DFT results

orthorhombic CaAs2 (Pna2_1, No. 33) was studied in DFT (r2SCAN), where its cell volume V equals 363.8 Å³ and its number of formula units Z equals 4.
Within DFT (PBE), tetragonal BiAlO3 (I4/mcm, No. 140) is found to have a cell volume V (20 atoms) of 220.3 Å³.
hexagonal Ti5Al4 (P6_3/mcm, No. 193) was studied in r2SCAN+D3(BJ)-ATM, where its cell volume V (18 atoms) equals 287.8 Å³ and its volume per atom equals 15.99 Å³.
triclinic C10H12As2 (P-1, No. 2) was studied in PET-OMat-S+D3(BJ) (machine-learned potential), where its cell volume V equals 498.3 Å³ and its number of formula units Z equals 2.
hexagonal-diamond Ge (P6_3/mmc, No. 194) was studied in GFN1-xTB (tight binding), where its cell volume V equals 97.37 Å³, its number of atoms in the cell equals 4 and its volume per atom equals 24.34 Å³.
triclinic Y7Ta3O18 (P-1, No. 2) was studied in DFT (r2SCAN), where its cell volume V (Z = 2) equals 714.6 Å³.
monoclinic Ba2GaSe3 (P2_1/c, No. 14) was studied in DFT (r2SCAN), where its cell volume V (Z = 4) equals 834.2 Å³.
Within r2SCANh, trigonal Sr9Ga20O34Cl10 (P-3, No. 147) is found to have a cell volume V of 1104 Å³ and a number of atoms in the cell of 73.